Calculated properties

Task: estimate the DFT (r2SCAN) result for La2Ni15Al2 [R-3m].
Answer: net magnetic moment μ 0.30 μB per atom

Q: What does DFT (r2SCAN) give for SrCu(CO3)2 [P-1]?
A: The net magnetic moment μ is 0.10 μB per atom.

Q: What does r2SCAN+U give for AgCoRhF6 [P312, trigonal]?
A: The net magnetic moment μ is 0.33 μB per atom.

Task: estimate the LAK result for C15 HfV2 [Fd-3m] (remark: in its own antiferromagnetic order).
Answer: net magnetic moment μ 0.00 μB per atom

Q: What does GAM give for Cr3GaC2 [P63/mmc, hexagonal]?
A: The net magnetic moment μ is 0.78 μB per atom.

Q: What does r2SCAN+rVV10 give for TaCo5Zn4 [P4/mmm, tetragonal] (in the unit cell of TaPd5Zn4)?
A: The net magnetic moment μ is 0.69 μB per atom.

Q: What does DFT (r2SCAN) give for BaMgPF [P4/nmm, tetragonal]?
A: The net magnetic moment μ is 0.00 μB per atom.

Task: estimate the DFT (PBEsol) result for Co2FePd [P4/nmm, tetragonal].
Answer: net magnetic moment μ 1.61 μB per atom